Calculated properties

| crystal | symmetry | theory | result |
|---|---|---|---|
| Cu2BeSnS4 | I-42m | hybrid DFT (HSE06) | calculated band gap 1.3 eV |
| glassy Te54.4Se25.6Sb15Ge5 | - | a learned potential | mass per unit volume 5.454 g/cm3; atomic density 29.451 atoms/nm³; mean coordination number (MCN) 2.570 |
| Tl2Sn3Cl8 (thallium tin chloride) | C2/m, no. 12 | r2SCAN+rVV10 | calculated E_g^dir 2.71 eV; bandgap calculated with spin–orbit coupling (SOC) 2.59 eV |
| Zr3Au4 | I4/mmm | DFT (r2SCAN) | ⟨ε_2^inter⟩ (800–2500 nm) 21 |
| ZrRh4Sn6 | I-42m | DFT (r2SCAN) | optical absorption per unit volume of a small spherical particle in water between 400 and 700 nm 11 μm²/μm³; optical absorption per unit volume of a small spherical particle in water between 700 and 1350 nm 5.7 μm²/μm³ |
| Zn4SSeTe2 | I-42m, no. 121 | Stillinger-Weber (force field) | minimum optical phonon frequency ω_min at the Γ point (imaginary modes negative) 104.0 cm⁻¹ |
| Na2TeBr6 | R-3, no. 148 | r2SCAN+rVV10 | Na c-axis RMS displacement at 298 K 0.250 Å; rms displacement of Na perpendicular to c at 298 K 0.168 Å; Te c-axis RMS displacement at 298 K 0.146 Å; rms displacement of Te perpendicular to c at 298 K 0.139 Å; Br c-axis RMS displacement at 298 K 0.169 Å; rms displacement of Br perpendicular to c at 298 K 0.174 Å |
| BaZnIn3 | I4mm | DFT (r2SCAN) | optical absorption per unit volume of a small spherical particle in water between 400 and 700 nm 13 μm²/μm³; optical absorption per unit volume of a small spherical particle in water between 700 and 1350 nm 5.3 μm²/μm³ |